When Ca2Zn4Ga3Si [P-4m2] is calculated with r²SCAN, the unit cell volume (10 atoms) is 185.3 Å³.
When K<sub>4</sub>Ba<sub>10</sub>CuNb<sub>15</sub>O<sub>50</sub> [P2/m] is calculated with r²SCAN, the cell volume V is 1194 Å³ and the number of formula units Z is 1.
When W<sub>2</sub>IrNi [Pmm2] is calculated with SevenNet-l3i5 (machine-learned potential), the volume of the conventional unit cell is 57.45 Å³ and the number of formula units Z is 1.
When Ge<sub>2</sub>ZrTiO<sub>6</sub> [Pmm2] is calculated with MACE-MPA-0 (machine-learned potential), the unit-cell volume is 138.2 Å³ and the number of formula units Z is 1.
When Ca<sub>3</sub>AsCl<sub>3</sub> [Pm-3m] is calculated with r²SCAN, the unit cell volume (7 atoms) is 190.1 Å³.
We ran HSE06 on In<sub>2</sub>Al<sub>4</sub>P<sub>3</sub>Sb<sub>3</sub> [P3m1] and found that its volume of the conventional unit cell (12 atoms) is 317.4 Å³.
When chalcopyrite CdGeAs<sub>2</sub> is calculated with r²SCAN, the cell volume is 404.9 Å³ and the number of atoms in the cell is 16.
When K<sub>5</sub>InI<sub>6</sub> [C2/m] is calculated with r2SCAN+rVV10, the volume of the unit cell is 1026 Å³, the number of formula units Z is 2 and the volume per atom is 42.77 Å³.
We ran PET-OMAD-S (machine-learned potential) on TlPS3 [Immm] and found that its conventional cell volume (20 atoms) is 475.0 Å³.
When WMo [Ama2] is calculated with PBEsol, the cell volume is 252.0 Å³ and the number of formula units Z is 8.
We ran PET-MAD-S 1.6 (machine-learned potential) on stannite-type Cu<sub>2</sub>HgGeS<sub>4</sub> and found that its volume of the unit cell is 318.4 Å³, its number of formula units Z is 2 and its volume per atom is 19.90 Å³.
We ran r2SCAN+rVV10 on NiZnGa [P4<sub>2</sub>/mmc] and found that its conventional cell volume is 87.42 Å³ and its number of atoms in the cell is 6.
When YPdAs2 [I4/mmm] is calculated with r²SCAN, the volume of the conventional unit cell (16 atoms) is 315.2 Å³.
We ran HSE06 on Cu4Zn2Ge2S4Te3Se [P1] and found that its unit cell volume is 355.9 Å³ and its number of formula units Z is 1.
We ran HSEsol on TiCo<sub>3</sub>Zn<sub>2</sub> [P4/mmm] and found that its volume of the conventional unit cell is 68.93 Å³ and its number of formula units Z is 1.
We ran MS0 on AlGa<sub>4</sub>N<sub>3</sub>O<sub>3</sub> [Pmm2] and found that its cell volume V is 132.9 Å³ and its number of atoms in the cell is 11.
When W2IrRh [I4/mmm] is calculated with PBEsol, the unit cell volume is 116.6 Å³, the number of atoms in the cell is 8 and the volume per atom is 14.58 Å³.
When SnGe<sub>3</sub> [P3m1] is calculated with GFN1-xTB (tight binding), the volume of the unit cell is 209.9 Å³, the number of atoms in the cell is 8 and the volume per atom is 26.24 Å³.
When Lu<sub>3</sub>InS<sub>2</sub>O<sub>4</sub> [P1] is calculated with MACE-MPA-0 (machine-learned potential), the unit cell volume (Z = 2) is 340.7 Å³ and the volume per atom is 17.04 Å³.
When PbSn(BO<sub>3</sub>)<sub>2</sub> [R-3] is calculated with r²SCAN, the volume of the unit cell (hexagonal axes, Z = 3) is 363.6 Å³.
When Ir<sub>4</sub>SiGe [P-6m2] is calculated with MACE-MPA-0 (machine-learned potential), the unit-cell volume is 85.33 Å³ and the number of formula units Z is 1.
We ran PET-OMat-S (machine-learned potential) on Hf<sub>3</sub>TiO<sub>8</sub> [P-43m] and found that its conventional cell volume (12 atoms) is 130.4 Å³ and its volume per atom is 10.87 Å³.
We ran PBE on Sr<sub>3</sub>AsBi [Pm-3m] and found that its unit cell volume (5 atoms) is 203.5 Å³.
When YScNi<sub>2</sub>Zn [Imm2] is calculated with r²SCAN, the unit cell volume is 169.8 Å³ and the number of atoms in the cell is 10.